{"compound": "BaCoSn3", "space_group": "No. 107", "method": "r2SCAN meta-GGA", "field gradient Vzz (Ba) [×10²¹ V/m²]": 1.88, "field gradient's asymmetry (Ba)": 0.10, "quadrupole coupling size (Ba) [MHz]": 10.7, "highest NQR line (Ba) [MHz]": 5.38, "field gradient Vzz (Co) [×10²¹ V/m²]": -0.94, "field gradient's asymmetry (Co)": 0.16}
{"compound": "VSnO4", "space_group": "P-421m", "system": "2 + 2 superlattice", "method": "GGA-PBEsol", "volume [Å³ per atom]": 10.9}
{"compound": "Ba2N2S", "space_group": "No. 15", "method": "r2SCAN+rVV10", "elastic constant (C11) [GPa]": 81.8, "elastic constant (C12) [GPa]": 41.3, "elastic constant (C13) [GPa]": 31.7, "elastic constant (C22) [GPa]": 74.5, "elastic constant (C23) [GPa]": 20.9, "elastic constant (C33) [GPa]": 89.9}
{"compound": "Sc3PdPt2", "space_group": "No. 123", "method": "r2SCAN meta-GGA", "width of hyperbolic range [eV]": 0.00, "mean interband ε2 from 800 to 2500 nm": 9.2}
{"compound": "Np2TcIr3P4", "space_group": "No. 115", "method": "r2SCAN meta-GGA", "mean Bader basin volume (Np) [Å³]": 19.1, "mean Bader basin volume (Tc) [Å³]": 15.8, "mean Bader basin volume (Ir) [Å³]": 18.2, "mean Bader basin volume (P) [Å³]": 14.0}
{"compound": "Y(SeO3)F", "space_group": "No. 11", "system": "Zr_Y defect", "method": "r2SCAN with HSE06 band edges", "emission width at 300 K (hole capture at charge 0) [eV]": 0.90}
{"compound": "TiAgZn4", "space_group": "No. 191", "method": "r2SCAN meta-GGA", "resistivity times mean free path along worst axis [×10⁻¹⁶ Ω m²]": 13.8, "spin polarisation of current [%]": -12}
{"compound": "Sr2MnAlTe5", "space_group": "Cmc21", "method": "r2SCAN+rVV10", "field gradient Vzz (Mn) [×10²¹ V/m²]": 1.46, "field gradient's asymmetry (Mn)": 0.15, "quadrupole coupling size (Mn) [MHz]": 11.6, "highest NQR line (Mn) [MHz]": 3.48, "field gradient Vzz (Al) [×10²¹ V/m²]": -0.93, "field gradient's asymmetry (Al)": 0.71}